Within r²SCAN, beta-K2SO4-type Tl2SeO4 is found to have a position of the strongest infrared absorption band of 820 cm^-1, an integrated molar absorption coefficient of the strongest IR band of 733 km/mol, a total integrated IR intensity of 3154 km/mol and a highest LO frequency of the IR-active modes of 883 cm^-1. SrCuCrS3 (P2_1/m) was studied in r²SCAN and HSE06, where its position of the strongest infrared absorption band equals 276 cm^-1, its integrated molar absorption coefficient of the strongest IR band equals 440 km/mol, its total integrated IR intensity equals 1938 km/mol and its highest LO frequency of the IR-active modes equals 346 cm^-1. Within r²SCAN+rVV10 and r²SCAN, BaYCuTe3 (Cmcm) is found to have a position of the strongest infrared absorption band of 132 cm^-1, an integrated molar absorption coefficient of the strongest IR band of 406 km/mol, a total integrated IR intensity of 1136 km/mol and a highest LO frequency of the IR-active modes of 200 cm^-1. DyWO4Br (P-1) was studied in r²SCAN, where its position of the strongest infrared absorption band equals 745 cm^-1, its integrated molar absorption coefficient of the strongest IR band equals 1246 km/mol, its total integrated IR intensity equals 5091 km/mol and its highest LO frequency of the IR-active modes equals 1000 cm^-1. Ba2ErSbO6 (Fm-3m) was studied in r²SCAN, where its position of the strongest infrared absorption band equals 614 cm^-1, its integrated molar absorption coefficient of the strongest IR band equals 2971 km/mol, its total integrated IR intensity equals 8130 km/mol and its highest LO frequency of the IR-active modes equals 711 cm^-1. CsBa2SnS4Cl (I4/mcm) was studied in r²SCAN+rVV10 and r²SCAN, where its position of the strongest infrared absorption band equals 361 cm^-1, its integrated molar absorption coefficient of the strongest IR band equals 603 km/mol, its total integrated IR intensity equals 2489 km/mol and its highest LO frequency of the IR-active modes equals 407 cm^-1. Within r²SCAN, Ge3Si13 (P1) is found to have a position of the strongest infrared absorption band of 172 cm^-1, an integrated molar absorption coefficient of the strongest IR band of 0.55 km/mol, a total integrated IR intensity of 7.14 km/mol and a highest LO frequency of the IR-active modes of 507 cm^-1. TbPtSb (F-43m) was studied in r²SCAN, where its position of the strongest infrared absorption band equals 123 cm^-1, its integrated molar absorption coefficient of the strongest IR band equals 61.0 km/mol, its total integrated IR intensity equals 107 km/mol and its highest LO frequency of the IR-active modes equals 155 cm^-1. ErPS (Pnma) was studied in r²SCAN, where its position of the strongest infrared absorption band equals 238 cm^-1, its integrated molar absorption coefficient of the strongest IR band equals 282 km/mol, its total integrated IR intensity equals 965 km/mol and its highest LO frequency of the IR-active modes equals 396 cm^-1. Within r²SCAN+U and HSE06, AlCrMoO6 (P4_2nm) is found to have a position of the strongest infrared absorption band of 571 cm^-1, an integrated molar absorption coefficient of the strongest IR band of 2523 km/mol, a total integrated IR intensity of 13289 km/mol and a highest LO frequency of the IR-active modes of 835 cm^-1. In experiments on CdS (P63mc), the zone-centre LO phonon is 305 cm⁻¹. CdS (R3m) was studied in r²SCAN+rVV10 and r²SCAN, where its position of the strongest infrared absorption band equals 236 cm^-1, its integrated molar absorption coefficient of the strongest IR band equals 361 km/mol, its total integrated IR intensity equals 551 km/mol and its highest LO frequency of the IR-active modes equals 301 cm^-1. Within r²SCAN+rVV10 and r²SCAN, MgZn4Te5 (P3m1) is found to have a position of the strongest infrared absorption band of 176 cm^-1, an integrated molar absorption coefficient of the strongest IR band of 519 km/mol, a total integrated IR intensity of 1621 km/mol and a highest LO frequency of the IR-active modes of 304 cm^-1.